{"compound": "TaWNb2Si4As4", "space_group": "I4mm", "method": "PET-OMat-S (machine-learned potential)", "formation energy [eV/atom]": -0.4}
{"compound": "Pmc21 ScAlN2(010) [wurtzite (10-10)] on C2/c BiVO4(010)", "method": "r2SCAN+rVV10", "work of separation [J/m²]": 1.98, "shortest distance across [Å]": 2.06, "interface dipole [eV]": -2.53}
{"compound": "MgSnF6", "space_group": "R-3", "system": "holes", "method": "HSE06 + SOC", "remark": "The holes are so heavy that they may hop rather than move in bands, which the calculation assumes", "Seebeck coefficient at 300 K (doping 1e+18 per cm³) [μV/K]": 859, "Seebeck coefficient at 300 K (doping 1e+19 per cm³) [μV/K]": 661, "Seebeck coefficient at 300 K (doping 1e+20 per cm³) [μV/K]": 463, "Seebeck coefficient at 300 K (doping 1e+21 per cm³) [μV/K]": 267}
{"compound": "Ta4SiB", "space_group": "P4/mcc, no. 124", "method": "r2SCAN", "shear modulus [GPa]": 161, "Young's modulus [GPa]": 396, "Poisson ratio": 0.23, "density [g/cm³]": 14.3, "hydrostatic bulk modulus [GPa]": 242, "universal anisotropy index": 0.07}
{"compound": "Sr2Pt4AuSb3", "space_group": "P-4m2, no. 115", "method": "r2SCAN", "interband ε2 (0.5 eV)": 26, "interband ε2 (0.75 eV)": 23, "interband ε2 (1 eV)": 18, "interband ε2 (1.25 eV)": 18, "interband ε2 (1.5 eV)": 16, "interband ε2 (2 eV)": 16}
{"compound": "Fe2CoCu", "space_group": "Fm-3m, no. 225", "system": "double counting: fixed, bands: pbesol, kelvin: 600", "method": "PBEsol+DMFT at 600 K with a fixed double counting, paramagnetic", "paramagnet's gap by DMFT [eV]": 0.0, "paramagnet's largest lasting local moment along one axis by DMFT [μB]": 2.36, "largest instantaneous local moment along one axis by DMFT [μB]": 2.65}
{"compound": "LaYSeS", "space_group": "R3m, no. 160", "system": "(11-20) surface plane, 4.0 Å film", "method": "LDA", "remark": "doubtful: it includes the strain energy of another functional's geometry", "surface energy [J/m2]": 1.2}
{"compound": "bilayer with BiI3 on top of In2Se3-oct", "method": "r2SCAN+rVV10 with HSE06 band edges", "remark": "this method failed a lab check: barrier for holes", "hole barrier from the lower sheet into the upper [eV]": -0.051}
{"compound": "AcCdIO6", "space_group": "P312, no. 149", "method": "r2SCAN", "electrons per atom (filled shells, Cd 4d)": 9.9, "band centre from the valence band top (filled shells, Cd 4d) [eV]": -6.07, "electrons per atom (filled shells, Ac 6d)": 1.0, "band centre from the valence band top (filled shells, Ac 6d) [eV]": -2.98, "electrons per atom (filled shells, Ac 5f)": 0.4, "band centre from the valence band top (filled shells, Ac 5f) [eV]": -2.36}
{"compound": "Sr2ScTiO6", "space_group": "C2/m, no. 12", "method": "r2SCAN", "quadrupole coupling size (Sc) [MHz]": 1.46, "highest NQR line (Sc) [MHz]": 0.308, "field gradient Vzz (Ti) [×10²¹ V/m²]": -0.21, "field gradient's asymmetry (Ti)": 0.57, "quadrupole coupling size (Ti) [MHz]": 1.28, "highest NQR line (Ti) [MHz]": 0.265}
{"compound": "ordered InAs0.75Sb0.25", "space_group": "P-4m2, no. 115", "method": "PBEsol", "remark": "without LO-TO splitting", "highest zone-center phonon [cm-1]": 212}
{"compound": "CsNaHfBr6", "space_group": "P-31c, no. 163", "method": "r2SCAN+rVV10", "electron effective mass [m_e]": 5.50}